{"formula": "Hf2N", "sg": "R-3m", "xc": "DFT (PBEsol)", "cell volume V (hexagonal axes) [Å³]": 136.0, "number of atoms in the cell": 9}
{"formula": "RuPdSi4", "sg": "R-3m", "xc": "PET-OMat-S (machine-learned potential)", "unit cell volume (hexagonal axes) [Å³]": 281.8, "number of atoms in the cell": 18, "volume per atom [Å³]": 15.66}
{"formula": "V2Mo", "sg": "P6_3/mmc", "xc": "DFT (PBEsol)", "volume of the unit cell (Z = 4) [Å³]": 166.8}
{"formula": "LaScP", "sg": "I4/mmm", "xc": "PET-OMAD-S (machine-learned potential)", "cell volume (12 atoms) [Å³]": 270.4, "volume per atom [Å³]": 22.53}
{"formula": "Zr2TiNb6", "sg": "Fmmm", "xc": "r2SCAN+D3(BJ)", "cell volume V [Å³]": 671.5, "number of formula units Z": 4}
{"formula": "Zr4AlAsN2", "sg": "P-6m2", "xc": "r2SCAN meta-GGA", "conventional cell volume (Z = 1) [Å³]": 129.4, "volume per atom [Å³]": 16.18}
{"formula": "Pd2GeS6", "sg": "C2/m", "xc": "rev-vdW-DF2", "unit cell volume (18 atoms) [Å³]": 348.0}
{"formula": "SrGa2P2", "sg": "R-3m", "xc": "r2SCAN meta-GGA", "cell volume V (hexagonal axes) [Å³]": 335.7, "number of atoms in the cell": 15, "volume per atom [Å³]": 22.38}
{"formula": "ScBeSi2", "sg": "I4/mmm", "xc": "DFT (PBEsol)", "conventional cell volume (16 atoms) [Å³]": 227.4}
{"formula": "Cs7Li4TlTa4O16", "sg": "P1", "xc": "r2SCANh", "volume of the unit cell [Å³]": 645.1, "number of atoms in the cell": 32, "volume per atom [Å³]": 20.16}
{"formula": "Sn4PbGeS2Te4", "sg": "Cm", "xc": "DFT (PBEsol)", "cell volume (24 atoms) [Å³]": 678.4, "volume per atom [Å³]": 28.27}
{"formula": "Ir4As4Te3Se", "sg": "R3", "xc": "DFT (PBEsol)", "cell volume V (hexagonal axes, 36 atoms) [Å³]": 686.8}